La2PdH3O2 (C2/m, #12) by r2SCAN meta-GGA => total spin moment 0.00 μB/formula unit